r²SCAN+SOC gives a substitutional Sn impurity at the Al site (Sn_Al) in Ga₅AlAs₂Sb₄ (space group Pm) (1 out of 4) (remark: doubtful: it includes the strain energy of another functional's geometry) an energy of substitution of 1.07 eV.